DFT results

When SrCa$_{3}$Ni (space group Pmn2$_{1}$) is calculated with r2SCAN+rVV10, the distance to the convex hull is 55 meV atom⁻¹, the E$_{coh}$ is 2.68 eV per atom, the DOS at E$_{F}$ is 0.59 per eV per atom, the band value of the electronic specific heat coefficient is 7.00 mJ/(mol K²) and the mass per unit volume is 2.42 g/cm^3.
We ran r2SCAN on La$_{2}$TiN$_{3}$ (space group C2/c) and found that its distance to the convex hull is 23 meV atom⁻¹, its E$_{coh}$ is 6.13 eV per atom, its DOS at E$_{F}$ is 0.36 per eV per atom, its band value of the electronic specific heat coefficient is 5.10 mJ/(mol K²) and its mass per unit volume is 6.34 g/cm^3.